With r2SCAN+rVV10, from the Fermi surface, we obtain for lithium cadmium germanide (Li2CdGe) (Fm-3m, cubic) an average unscreened plasma frequency of 6.51 eV.